Calculated properties

| formula | space group | method | average volume per atom [Å³/atom] |
|---|---|---|---|
| Ba9V2O24P4 | P-3m1 | DFT (r2SCAN) | 15.1 |
| Ge2Sb2Te5 | Cm | r²SCAN+D4 | 30.8 |
| In2ErPm | Fm-3m | DFT (r2SCAN) | 26.8 |
| Bi2UO6 | P-3m1 | r²SCAN+rVV10 | 13.8 |